Computed values

formula	space group	theory	result
Ba6Te5	C2/m	r²SCAN+rVV10	mean Bader charge (Ba) 1.30 e; mean Bader charge (Te) -1.48 e
Ba5In4Sr	P4/mmm	DFT-r2SCAN	mean Bader charge (Ba) 1.04 e; mean Bader charge (Sr) -0.19 e; mean Bader charge (In) -1.26 e
C15H10Br2N2O2	P-1	r²SCAN+rVV10	mean Bader charge (C) 0.28 e; mean Bader charge (H) 0.07 e; mean Bader charge (O) -1.10 e; mean Bader charge (N) -1.26 e; mean Bader charge (Br) -0.07 e
Pd4Pt3Cu2	C2/m	DFT-r2SCAN	mean Bader charge (Pd) 0.01 e; mean Bader charge (Pt) -0.24 e; mean Bader charge (Cu) 0.34 e